Computed values

Q: What does r2SCAN+rVV10 give for BiClF8 in P-1?
A: The hole effective mass at 23° from [1−1−1] is 14 m_0, the hole effective mass at 11° from [1−11] is 20 m_0 and the hole effective mass at 5° from [110] is 47 m_0.

Task: estimate the r2SCAN result for Sm(CN2)Cl in P21/m.
Answer: hole band mass in a direction inclined at 15° to [100] 1.4 m_0, m_h* along b 5.8 m_0 and hole mass 15° off the ab-plane normal 8.4 m_0

Q: What does r2SCAN give for Sc6PoO12 in No. 148?
A: The ab-plane hole mass is 5.2 m_0 and the c-axis hole effective mass is 1.5 m_0.

Task: estimate the r2SCAN+rVV10 result for BiCa2BaAs in No. 99.
Answer: ab-plane hole mass 1.2 m_0 and c-axis hole effective mass 2.2 m_0

Task: estimate the r2SCAN result for MgRuTaO6 in P42nm.
Answer: ab-plane hole mass 3.0 m_0 and c-axis hole effective mass 4.3 m_0

Task: estimate the r2SCAN+U result for TiSc2FeO6 in No. 1.
Answer: effective mass of holes in the [011] direction 6.5 m_0

Task: estimate the r2SCAN+rVV10 result for Bi2BaF12 in No. 2.
Answer: effective mass of holes at 12° to the bc-plane normal 13 m_0 and hole effective mass at 16° from the b axis 26 m_0

Task: estimate the r2SCAN result for TcTlF6 in No. 166.
Answer: ab-plane hole mass 11 m_0 and c-axis hole effective mass 16 m_0

Task: estimate the r2SCAN+rVV10 result for C14H16N2O3 in No. 2.
Answer: hole band mass in a direction inclined at 3° to [100] 2.0 m_0 and hole effective mass at 20° from the normal to the ac plane 8.3 m_0

Q: What does r2SCAN+rVV10 give for CsAsPo2 in No. 166?
A: The ab-plane hole mass is 0.53 m_0 and the c-axis hole effective mass is 3.2 m_0.

Q: What does r2SCAN give for AgCuSbO4 in Imma?
A: The m_h* along b is 3.5 m_0, the hole effective mass along [100] is 4.3 m_0 and the c-axis hole effective mass is 8.7 m_0.

Q: What does r2SCAN give for Ga2Sr3P4 in No. 15?
A: The m_h* (3° from c) is 0.22 m_0, the m_h* along b is 0.86 m_0 and the effective mass of holes at 3° to the bc-plane normal is 0.91 m_0.

Q: What does r2SCAN+rVV10 give for Cs2KCl3 in P-3m1?
A: The ab-plane hole mass is 8.0 m_0 and the c-axis hole effective mass is 5.2 m_0.

Task: estimate the r2SCAN+rVV10 result for C14H32MgN10O16 in P-1.
Answer: hole effective mass along [100] 18 m_0

Task: estimate the r2SCAN result for CdCaLi2Cl6 in No. 146.
Answer: ab-plane hole mass 5.3 m_0 and c-axis hole effective mass 4.3 m_0

Q: What does r2SCAN+rVV10 give for In2(C2O4)(SeO3)2·4H2O in No. 2?
A: The hole effective mass at 10° from the b axis is 1.3 m_0, the hole effective mass at 13° from [101] is 2.6 m_0 and the hole band mass in a direction inclined at 27° to [100] is 14 m_0.

Task: estimate the r2SCAN+U result for RuCoO4 in No. 14.
Answer: hole band mass in a direction inclined at 13° to [100] 2.0 m_0, m_h* along b 2.3 m_0 and hole mass 13° off the ab-plane normal 6.6 m_0

Q: What does r2SCAN give for YSiBO5 in P3121?
A: The ab-plane hole mass is 11 m_0 and the c-axis hole effective mass is 0.49 m_0.

Task: estimate the r2SCAN+U+rVV10 result for FeMn3Cl8 in No. 12.
Answer: hole mass 20° off the ab-plane normal 5.6 m_0 and m_h* along b 8.0 m_0

Task: estimate the r2SCAN+rVV10 result for C11H17ClO2 in P-1.
Answer: hole effective mass at 5° from [111] 5.1 m_0 and hole effective mass at 16° from [11−1] 8.3 m_0

Q: What does r2SCAN give for YLi2AtO6 in No. 148?
A: The ab-plane hole mass is 6.6 m_0 and the c-axis hole effective mass is 2.7 m_0.

Task: estimate the r2SCAN result for CuLa2S4 in No. 14.
Answer: hole mass 7° off the ab-plane normal 0.96 m_0, m_h* along b 1.2 m_0 and hole band mass in a direction inclined at 7° to [100] 7.6 m_0

Task: estimate the r2SCAN+U result for Sr2MnB2O6 in No. 166.
Answer: ab-plane hole mass 1.8 m_0 and c-axis hole effective mass 2.6 m_0

Task: estimate the r2SCAN+rVV10 result for Cu2SO4 in No. 70.
Answer: hole effective mass along [100] 2.4 m_0, m_h* along b 4.1 m_0 and c-axis hole effective mass 4.9 m_0